## YLuN₂ (P3̄m1, no. 164), (0001) plane strained biaxially by +1.2%
PBEsol results
volume: 13.9 Å³ per atom

## Zr₆FeSb₂ (P6̄2m, no. 189), neutral vacancy on the Zr sublattice, Wyckoff position 3g (0.76, 0, 0.5), Zr-rich limit
r2SCAN results
unrelaxed formation energy: 3.03 eV
change of net moment: 1.5 μB

## SrGa₂Te₄ (I422, no. 97)
r2SCAN+rVV10 and r2SCAN results
remark: signs depend on the cell's orientation
piezoelectric strain coefficient (d14): -4.4 pC/N

## HfSiTe₄ (Cmc2₁, no. 36)
r2SCAN+rVV10 results
mean electron effective mass: 0.47 electron masses

## CaF2-type nickel disilicide, isolated Ru solute atom
r2SCAN results
remark: it replaces Ni; with a chemical potential of -1.05 eV for the replaced atom
heat of solution from its element: -1.74 eV

## Na₆MnI₂Br₆ (Fm3̄m, no. 225)
r2SCAN+U+rVV10 results
field gradient Vzz (Br): 6.71 ×10²¹ V/m²
field gradient's asymmetry (Br): 0.00
quadrupole coupling size (Br): 50.1 MHz
highest NQR line (Br): 25.0 MHz

## AgAuZnSiSe₄ (I4̄, no. 82)
HISS+SOC results
lowest optical phonon at the zone centre (negative if imaginary): 18.50 cm⁻¹

## Fe3NiPt6 (P21/m)
r2SCAN results
states at Fermi level with spin-orbit coupling: 0.59 per eV per atom
cohesive energy with spin-orbit coupling: 5.16 eV/atom

## MgGa₅ (P6̄2m, no. 189)
r2SCAN results
mean Bader charge (Mg): 1.54 e
mean Bader charge (Ga): -0.31 e

## EuCu₂Si₂ (I4/mmm, no. 139)
PBEsol+SOC results
density of states within about 0.2 eV of the Fermi level: 1.238 states/eV per atom
largest spin moment on one atom: 6.344 μB
largest orbital moment on one atom, in size: 0.551 μB

## SrAgSF (P4/nmm, no. 129), free holes
HSE06 + spin-orbit coupling results
Seebeck coefficient at 900 K (doping 1e+18 per cm³): 742 μV/K
Seebeck coefficient at 900 K (doping 1e+19 per cm³): 543 μV/K
Seebeck coefficient at 900 K (doping 1e+20 per cm³): 345 μV/K
Seebeck coefficient at 900 K (doping 1e+21 per cm³): 149 μV/K

## La₂CoCrO₆ (P2₁/c, no. 14)
r2SCAN+U results
field gradient Vzz (La): -9.85 ×10²¹ V/m²
field gradient's asymmetry (La): 0.28
quadrupole coupling size (La): 49.1 MHz
highest NQR line (La): 10.4 MHz
field gradient Vzz (Co): -2.04 ×10²¹ V/m²
field gradient's asymmetry (Co): 0.16